We ran DFT-PBEsol on LiYF4 (space group I41/a) (remark: the highest polar mode's) and found that its ωTO(Γ) is 428 cm-1. When Rb₂U₃SnS₈ (space group R3m) is calculated with r²SCAN+rVV10, the effective mass of conduction electrons within the a–b plane is 2.2 mₑ. We ran DFT-r2SCAN on CaYCo₄Ge₄ (space group P4/mmm) and found that its total magnetic moment per atom is 0.00 μ_B/atom. We ran DFT-r2SCAN on Hf3InN (space group Pm-3m) and found that its total magnetic moment per atom is 0.00 μ_B/atom. When Au₂Ga₂S₃Te (space group C2) is calculated with PBEsol+D3(BJ), the harmonic average of the effective mass of holes over crystal directions is 0.460 mₑ. We ran HSE06 + SOC on hole transport in Zn₂InAsO₆ (space group C2/c) and found that its Seebeck coefficient α for a doping density of 1e+18/cm³ at room temperature is 653 uV/K, its Seebeck coefficient α for a doping density of 1e+19/cm³ at room temperature is 457 uV/K, its Seebeck coefficient α for a doping density of 1e+20/cm³ at room temperature is 280 uV/K and its Seebeck coefficient α for a doping density of 1e+21/cm³ at room temperature is 164 uV/K. When Sr₃Ag₂Zn₂Sb₄ (space group P-3m1) is calculated with DFT (LDA), the average volume per atom is 26.4 Å3/atom. When a-Ge₂₃Te₄₀Se₃₇ (at.%) is calculated with r²SCAN+rVV10 (remark: a learned potential made the glass), the harmonic vibrational heat capacity per unit mass at 500 K is 0.253 kJ/(kg K) and the harmonic vibrational heat capacity per unit mass at 600 K is 0.254 kJ/(kg K). When W2RuCo3 (space group R-3m) is calculated with DFT-PBEsol, the 589 nm reflectivity is 66.38 %, the real refractive index (589 nm) is 3.155 and the real refractive index (193 nm) is 1.160. When AcOs2Si2 (space group I4/mmm) is calculated with DFT-r2SCAN, the heat of formation is -0.69 eV per atom. We ran DFT-r2SCAN on SrRuGa₃ (space group C2/m) and found that its average volume per atom is 20.2 Å3/atom. When Cu₂MnO₄ (space group I4₁/amd) is calculated with r²SCAN+U, the average electron effective mass is 1.50 mₑ. When cubic double perovskite Sr₂AlNbO₆ (wavelength: 193) is calculated with HSE06 with independent particles, the α at 193 nm based on the HSE06 electronic structure is 90.20 per μm, the electronic contribution to the relative permittivity from HSE06 bands at the independent-particle level is 3.99 and the Vd (HSE06 bands) is 33.6. We ran DFT-r2SCAN on BaCu₂(PO₄)₂ (space group P-1) and found that its calculated rate of change of the minimum vertical gap with the natural logarithm of volume is -0.13 eV, its relative change in magnetic moment per unit volumetric strain, (dM/M)/(dV/V) is -0.17 and its bulk modulus B is 55.8 GPa. When FeCoPtNi (space group P2/m) (biaxial ε∥ = +2%, (100) plane) is calculated with DFT-PBEsol, the average volume per atom is 12.3 Å3/atom. We ran r²SCAN with HSE06 band edges on N on O's site in Bi4Ta2O11 (space group P-1) (site 2i at 0.09 0.61 0.12) (remark: further charges may be stable) and found that its PL FWHM (300 K, electron capture, initial charge 0) is 0.55 eV. We ran DFT-r2SCAN on CoIr₆Pt (space group C2/m) and found that its elastic stiffness C46 is 8.7 GPa. We ran DFT-r2SCAN on bradleyite (Na₃Mg(CO₃)(PO₄)) and found that its calculated Eg (direct) is 5.38 eV. We ran r²SCAN+rVV10 on Rb₂CuVTe₄ (space group Fddd) and found that its mean Bader atomic volume of rubidium is 29.3 Å³, its mean Bader atomic volume of copper is 16.2 Å³, its mean Bader atomic volume of vanadium is 12.5 Å³ and its mean Bader atomic volume of tellurium is 47.0 Å³. When Ge₂ON₂ (space group Cmc2₁) is calculated with r²SCAN + SOC, the SOC-corrected r2SCAN band gap is 3.08 eV. When CuHg₂GaTe₄ (space group I-42m) is calculated with r²SCAN+rVV10, the distance to the convex hull is 13 meV per atom, the crystal binding energy relative to isolated atoms is 2.56 eV per atom, the ρ is 7.08 g cm⁻³ and the E_form (SOC) is -0.233 eV per atom. When Ge₄SnSi₂C (space group Pm) is calculated with MS-B86bl (remark: doubtful: it includes the strain energy of another functional's geometry), the mixing enthalpy with respect to Pm Ge₄Si₃C and Pm Ge₄Sn₃C is 86.23 meV per atom. We ran r²SCAN+rVV10 on C₁₄H₁₆NiO₂P₂Se₄ (space group P-1) and found that its electron DOS effective mass is 7.1 mₑ, its CB effective density of states at room temperature is 4.8e+20 cm⁻³, its energy of the next conduction band above the lowest one is 0.69 eV, its mh is 26 mₑ, its density of states effective mass of holes is 12 mₑ and its valence-band effective DOS at room temperature is 1.1e+21 cm⁻³. When ScMg₂ (space group C2/m) is calculated with DFT-r2SCAN, the mean Bader atomic volume of scandium is 19.6 Å³ and the mean Bader atomic volume of magnesium is 22.7 Å³. We ran r²SCAN+rVV10 on Fm-3m Fe3Si(110) on P-42m AgIn5Se8(001) and found that its shortest distance across the interface is 2.30 Å and its interface dipole potential step ΔV is -0.52 eV. We ran DFT-r2SCAN on Yb2Si2O7 (space group C2/m) (at 600 K) and found that its frequency at which the normalised accumulated lattice thermal conductivity for 100 nm crystallites reaches 50% is 71 cm-1 and its frequency at which the normalised accumulated lattice thermal conductivity for 100 nm crystallites reaches 90% is 404 cm-1. We ran DFT-r2SCAN on beta-WSi₂ and found that its rigidity modulus is 166 GPa, its E is 404 GPa, its Poisson's ratio is 0.22, its ρ is 9.96 g cm⁻³, its bulk modulus B is 238 GPa and its universal anisotropic index is 0.08. Experimentally, WSi2 (P6222) has a density of 10.12 g/cm³ (CrSi2 type (C40), X-ray density). Experimentally, WSi2 (I4/mmm) has a shear modulus of 204 GPa, a Young's modulus of 468 GPa, a Poisson's ratio of 0.14 and a bulk modulus of 222 GPa. When Sr5Te4S (space group I4/mmm) is calculated with r²SCAN + SOC, the Seebeck coefficient along a at zero doping and T = 900 K is -260 uV/K and the thermopower S (undoped, c direction, 900 K) is -873 uV/K. We ran DFT-r2SCAN on Ca₄Rh₈P₇ (space group P2₁/m) and found that its shortest Rh–P distance is 2.26 Å and its shortest Ca–P distance is 2.74 Å. We ran r²SCAN+rVV10 on K₂Bi₈Se₁₃ (space group C2/m) and found that its Se a-axis RMS displacement at 298 K is 0.116 Å, its rms displacement u_rms of Se along [010] at T = 298 K is 0.104 Å and its Se c-axis RMS displacement at 298 K is 0.113 Å. When RuPtAs (space group Fm-3m) is calculated with r²SCAN+rVV10, the average volume per atom is 15.8 Å3/atom. We ran SevenNet-0 (machine-learned potential) on NbRu2Al (space group Fm-3m) (-1.6% uniaxial strain along [001]) and found that its lowest Γ-point phonon frequency excluding acoustic modes (imaginary reported as negative) is 28.23 cm-1.